Calculated properties

| Formula | Space group | Method | Energy above the convex hull [meV atom⁻¹] | Cohesive energy [eV atom⁻¹] | DOS at E_F [per eV per atom] | Band-structure Sommerfeld coefficient γ_band [mJ/(mol K²)] | D_calc [g/cm³] | Heat of formation with spin-orbit effects included [eV atom⁻¹] |
|---|---|---|---|---|---|---|---|---|
| Ta₆RhIr | Pm-3, #200 | r²SCAN | 1 | 7.99 | 0.33 | 6.32 | 16.89 | -0.465 |
| Sr₃PtIn₃ | C2/m, #12 | r²SCAN | 33 | 3.28 | 0.58 | 9.59 | 6.13 | -0.663 |